{"compound": "Ti₅WC₆", "space_group": "C2/m", "system": "(101̄)-oriented surface", "method": "r2SCAN meta-GGA", "work function [eV]": 3.96}